| Crystal | Space group | Case | Theory | Median mean free path of heat carriers [nm] | Median vg (heat carriers) [km s⁻¹] | κ-weighted median phonon relaxation time [ps] |
|---|---|---|---|---|---|---|
| filled skutterudite ThRu₄P₁₂ | - | at 300 K | DFT (r2SCAN) | 34 | 3.6 | 11 |
| Ge₈Se₇S | P1̄, No. 2 | at 600 K | r²SCAN+rVV10 | 16 | 1.7 | 8.8 |